DFT results

| formula | space group | method | result |
|---|---|---|---|
| HfNbCN | P3m1, no. 156 | PBEsol | unit cell volume 44.93 Å³; number of formula units Z 1 |
| Li₂MgGa₄Se₈ | P4̄, no. 81 | r²SCAN+rVV10 | unit cell volume (15 atoms) 362.6 Å³; volume per atom 24.17 Å³ |